First-principles data

| Compound | Space group | Theory | Result |
|---|---|---|---|
| tetragonal ADA (ammonium dihydrogen arsenate) | - | RPBE | cell volume 512.2 Å³; number of formula units Z 4 |
| Al2 N1 P1 | Pmn2$_{1}$ | r2SCAN | unit-cell volume (Z = 2) 116.9 Å³ |
| Mo2 Nb2 W3 | R$\bar{3}$m | r2SCAN | volume of the conventional unit cell (hexagonal axes, 21 atoms) 342.5 Å³ |
| half-Heusler HfPtSn | - | r2SCAN | cell volume V (Z = 4) 255.4 Å³; volume per atom 21.28 Å³ |
| In3 Ni1 | P6$_{3}$/mmc | r2SCAN | conventional cell volume 188.2 Å³; number of atoms in the cell 8 |
| Ca1 Ru2 Se5 | Pmmn | r2SCAN | cell volume (Z = 2) 350.1 Å³ |
| SrPbZr2O6 | P4/mmm | PW91 | conventional cell volume (Z = 1) 146.1 Å³; volume per atom 14.61 Å³ |
| RbAgMgCl4 | I4mm | PBEsol | volume of the unit cell 368.6 Å³; number of formula units Z 2 |
| P1 Sc4 Se3 | Pm$\bar{3}$m | LDA | conventional cell volume 150.0 Å³; number of formula units Z 1; volume per atom 18.76 Å³ |
| Ga2 La1 Ti2 | I4/mmm | r2SCAN | conventional cell volume 214.2 Å³; number of formula units Z 2; volume per atom 21.42 Å³ |
| Ag2 Cu1 Ni1 Sn4 | C2/m | SevenNet-l3i5 (machine-learned potential) | cell volume V (16 atoms) 340.8 Å³; volume per atom 21.30 Å³ |
| Ag1 As2 In3 Se2 | P$\bar{4}$m2 | WC | unit cell volume (8 atoms) 222.2 Å³ |
| Cd1 Ge1 O6 Si1 Zn1 | R3 | MACE-MPA-0 (machine-learned potential) | unit cell volume (hexagonal axes, 30 atoms) 320.6 Å³; volume per atom 10.69 Å³ |
| Ir1 La4 O7 | C2/m | r2SCAN | cell volume (24 atoms) 372.7 Å³; volume per atom 15.53 Å³ |
| Nb1 S4 Sb1 | I$\bar{4}$ | MACE-MPA-0 (machine-learned potential) | unit-cell volume 367.0 Å³; number of atoms in the cell 12; volume per atom 30.58 Å³ |
| Cd1 P4 S1 Tl4 | R3m | WC | unit cell volume (hexagonal axes, 30 atoms) 820.8 Å³ |